First-principles data

GaAlNP in P-4m2, no. 115 was studied in HSE06, where its lowest zone-center optical phonon frequency (negative if imaginary) equals 101.4 1/cm.